formula & space group & method & result \\
\hline
Ca2SiTe4 & #62 & r²SCAN+rVV10 & number of electrons in occupied 3p states per Si atom 2.5; number of electrons in occupied 5s states per Te atom 1.8; tellurium 5s band centre (filled states only, valence band top at zero) -10.24 eV; number of electrons in occupied 5p states per Te atom 4.8; tellurium 5p band centre (filled states only, valence band top at zero) -1.56 eV \\
YHf2In4 & #139 & r2SCAN & number of electrons in occupied 5p states per In atom 2.2; DOS-weighted average of E − E_F over occupied In 5p states -2.87 eV \\